First-principles data

| Formula | Space group | Functional | Remark | Total magnetic moment [μB per formula unit] |
|---|---|---|---|---|
| MnNiP2S6 | C2 | rev-vdW-DF2 | another spin order may be lower | 6.95 |